DFT results

We ran r²SCAN on Na3InCl6 (sodium indium chloride) (R3, rhombohedral) and found that its volume of the unit cell (hexagonal axes) is 748.3 Å³, its number of atoms in the cell is 30 and its volume per atom is 24.94 Å³.

When Ti5Ta intermetallic (P-1, triclinic) is calculated with EAM (force field), the cell volume (Z = 1) is 107.2 Å³.

When Ta3Ga4 intermetallic (Immm, orthorhombic) is calculated with r²SCAN, the conventional cell volume (14 atoms) is 225.1 Å³.

When MgCdZn2O4 (magnesium cadmium zinc oxide) (I-42m, tetragonal) is calculated with GGA-PBEsol, the unit cell volume is 204.3 Å³ and the number of formula units Z is 2.

We ran r2SCAN+rVV10 on AlInSi2Se4S2 (P1, triclinic) and found that its cell volume V (10 atoms) is 247.0 Å³ and its volume per atom is 24.70 Å³.

When ReSSe (R3m, rhombohedral) is calculated with PBE+D3(BJ), the volume of the unit cell (hexagonal axes, Z = 3) is 161.1 Å³.

We ran r²SCAN on TiIrO4 (titanium iridium oxide) (P2/c, monoclinic) and found that its volume of the unit cell (12 atoms) is 125.8 Å³.

We ran r2SCAN+rVV10 on CsBeF3 (Pnma) and found that its cell volume V is 351.4 Å³ and its number of formula units Z is 4.

We ran GGA-PBEsol on Y4Ga2Al intermetallic (R-3m, rhombohedral) and found that its unit cell volume (hexagonal axes, Z = 3) is 513.6 Å³.

When Nb2O5 (niobium oxide) (I4/mmm, tetragonal) is calculated with GGA-PBEsol, the conventional cell volume (14 atoms) is 260.0 Å³.

When ordered Mn3Si0.75Ge0.25 (Pm-3m, cubic) is calculated with GGA-PBEsol (remark: doubtful), the cell volume V (16 atoms) is 174.9 Å³.

We ran r²SCAN on ZrAs2O7 (P2_1/c, monoclinic) and found that its unit cell volume is 638.0 Å³ and its number of formula units Z is 4.

When Al2PSb (R3m, rhombohedral) is calculated with GGA-PBE, the cell volume V (hexagonal axes) is 302.8 Å³ and the number of formula units Z is 3.

When Ag2SrSnSe4 (silver strontium tin selenide) (I-42m, tetragonal) is calculated with HSE, the volume of the conventional unit cell is 437.3 Å³ and the number of formula units Z is 2.

We ran PET-OMAD-S (machine-learned potential) on Ga5P4As (I-4m2, tetragonal) and found that its unit-cell volume is 412.0 Å³ and its number of formula units Z is 2.

When Sc4As3Se (Pm-3m) is calculated with r²SCAN, the unit-cell volume is 163.3 Å³, the number of atoms in the cell is 8 and the volume per atom is 20.41 Å³.